Simulation summary

compound & symmetry & theory & result \\
\hline
Bi$_{2}$Ag$_{9}$Sr & R$\bar{3}$m, No. 166 & DFT-r2SCAN & cell volume V (hexagonal axes) 771.8 Å³; number of formula units Z 3 \\
GaZn$_{2}$CuTe$_{4}$ & I$\bar{4}$, No. 82 & DFT-r2SCAN & cell volume V 447.2 Å³; number of atoms in the cell 16; volume per atom 27.95 Å³ \\
Cs2KLa3Te3Se3 & P1 & DFT-r2SCAN & cell volume V (Z = 1) 468.0 Å³ \\
Al$_{5}$Ni$_{2}$Ge & P2$_{1}$/m, No. 11 & DFT-r2SCAN & cell volume V 230.6 Å³; number of formula units Z 2 \\